Simulation summary

Task: estimate the r²SCAN result for rhombohedral LaWN3 (evaluated at temperature T = 300 K).
Answer: lattice thermal conductivity within one 100 nm grain (a) 6.1 W/(m K), lattice thermal conductivity within one 100 nm grain (b) 6.1 W/(m K) and lattice thermal conductivity within one 100 nm grain (c) 4.9 W/(m K)

Q: What does r2SCAN+U give for NiAs2O6 [P-31m] (evaluated at temperature T = 600 K)?
A: The lattice thermal conductivity within one 100 nm grain (a) is 8.6 W/(m K), the lattice thermal conductivity within one 100 nm grain (b) is 8.6 W/(m K) and the lattice thermal conductivity within one 100 nm grain (c) is 4.7 W/(m K).

Task: estimate the r²SCAN result for YHSe [P-6m2] (evaluated at temperature T = 300 K).
Answer: lattice thermal conductivity within one 100 nm grain (a) 15 W/(m K), lattice thermal conductivity within one 100 nm grain (b) 15 W/(m K) and lattice thermal conductivity within one 100 nm grain (c) 18 W/(m K)

Task: estimate the r2SCAN+rVV10 result for Cs2SiSe4 [C2/m] (evaluated at temperature T = 300 K).
Answer: lattice thermal conductivity within one 100 nm grain (a) 0.44 W/(m K), lattice thermal conductivity within one 100 nm grain (b) 0.52 W/(m K) and lattice thermal conductivity within one 100 nm grain (c) 0.39 W/(m K)

Task: estimate the r²SCAN result for Rb4MgF6 [R-3c] (at 300 K).
Answer: lattice thermal conductivity within one 100 nm grain (a) 0.74 W/(m K), lattice thermal conductivity within one 100 nm grain (b) 0.74 W/(m K) and lattice thermal conductivity within one 100 nm grain (c) 1.0 W/(m K)

Task: estimate the r²SCAN result for CdP2 [I4122] (evaluated at temperature T = 600 K).
Answer: lattice thermal conductivity within one 100 nm grain (a) 1.2 W/(m K), lattice thermal conductivity within one 100 nm grain (b) 1.2 W/(m K) and lattice thermal conductivity within one 100 nm grain (c) 2.3 W/(m K)

Q: What does r²SCAN give for X1-Nd2SiO5 (evaluated at temperature T = 600 K)?
A: The lattice thermal conductivity within one 100 nm grain (a) is 1.7 W/(m K), the lattice thermal conductivity within one 100 nm grain (b) is 1.6 W/(m K) and the lattice thermal conductivity within one 100 nm grain (c) is 1.9 W/(m K).

Task: estimate the r2SCAN+rVV10 result for 6R-PbI2 [R-3m] (at 300 K).
Answer: lattice thermal conductivity within one 100 nm grain (a) 0.79 W/(m K), lattice thermal conductivity within one 100 nm grain (b) 0.79 W/(m K) and lattice thermal conductivity within one 100 nm grain (c) 0.36 W/(m K)